First-principles data

DFT-PBE run on In3Al5P4As2Sb2 [Cm] finished: hole mass (harmonic mean over directions) = 0.209 m_e
r2SCAN+rVV10 run on alpha-Hg2MoO4 [C2/c] finished: hole mass in the heaviest direction = 1.09 mₑ, holes' distance to the next band at their edge = 0.90 eV, electrons' least distance to the next band, among the states near their edge = 0.00 eV, holes' least distance to the next band, among the states near their edge = 0.68 eV, distance from the electrons' edge to the other spin's = 0.00 eV, distance from the holes' edge to the other spin's = 0.00 eV
DFT-r2SCAN run on TlMo6S8 [R-3] finished: density = 5.86 g/cm³, energy above competing phases = 35 meV/atom, cohesive energy = 4.74 eV/atom, states at Fermi level = 0.67 per eV per atom
DFT-PBE run on hexagonal Laves phase Fe2Ta (remark: doubtful) finished: density of states within about 0.4 eV of the Fermi level = 1.240 states/eV per atom, spin polarisation near the Fermi level = 0.52 %, largest spin moment on one atom = 0.790 μB
r2SCAN+rVV10 run on In2LiP2 [R-3m] finished: formation energy = -0.44 eV/atom
DFT-r2SCAN run on SnAgSeI [P3m1] finished: volume = 31.2 Å³/atom
DFT-PBEsol run on AlTa [P4/mmm] finished: volume = 16.4 Å³/atom
PET-MAD-S 1.6 (machine-learned potential) run on AlTi3B [Pm-3m] finished: formation energy = -0.41 eV/atom
r2SCAN+rVV10 run on RbCoO2 [Cmcm] finished: formation energy = -1.45 eV/atom
DFT-r2SCAN run on Hf3WPt4In2 [Cmmm] finished: formation energy = -0.76 eV/atom
DFT-r2SCAN run on Ra3AsAt3 [Pmmm] finished: net magnetic moment = 0.00 μB/atom
DFT-HSE06 run on PdK2IF3 [Amm2] finished: theoretical least direct gap = 1.58 eV
DFT-r2SCAN run on CrScP [Pnma] finished: largest atomic moment = 2.77 μB, magnetisation = 0.00 T, size of the spin polarisation at Fermi level = 0.0 %, lead of parallel spins over the best other order = -244 meV per magnetic atom
DFT-PBE run on Ta2RuOs [I4/mmm] finished: volume = 16.1 Å³/atom
DFT-r2SCAN run on Li2SiS3 [Pna21] finished: theoretical least direct gap = 4.04 eV
GW (G₀W₀@r2SCAN) run on NaMgSb [P4/nmm] finished: theoretical band gap = 2.12 eV